[r²SCAN] molybdenum nickel boride MoNiB₂ (No. 62): unit cell volume = 145.4 Å³, number of formula units Z = 4, volume per atom = 9.090 Å³
[r²SCAN] ZrSeS (No. 156): unit cell volume (3 atoms) = 76.26 Å³
[r²SCAN] neodymium aluminum carbide Nd₃AlC (No. 221): unit cell volume (5 atoms) = 132.8 Å³, volume per atom = 26.55 Å³
[GGA-PBEsol] titanium iron nitride Ti₂FeN (No. 194): unit cell volume = 90.34 Å³, number of formula units Z = 2
[LDA] cubic perovskite rubidium manganese fluoride: unit cell volume (5 atoms) = 70.88 Å³
[GGA-PBEsol] KBi2CuS4 (P2/m): unit cell volume = 386.2 Å³, number of formula units Z = 2, volume per atom = 24.14 Å³
[r²SCAN] Ba-Au compound BaAu₄ (No. 194): unit cell volume (Z = 4) = 606.6 Å³
[r2SCAN+rVV10] rubidium barium chromium iodide Rb₂BaCrI₆ (No. 14): unit cell volume (Z = 2) = 860.2 Å³, volume per atom = 43.01 Å³
[BEEF-vdW] stannite Cu2CdSnS4 (I-42m): unit cell volume (16 atoms) = 357.4 Å³
[r²SCAN] calcium yttrium magnesium sulfide Ca₂YMgS₄ (No. 10): unit cell volume = 169.3 Å³, number of atoms in the cell = 8
[GGA-PBEsol] yttrium copper silicide YCuSi (No. 194): unit cell volume = 108.1 Å³, number of formula units Z = 2
[LDA] orthorhombic MgGeN2 (Pna21): unit cell volume (Z = 4) = 183.8 Å³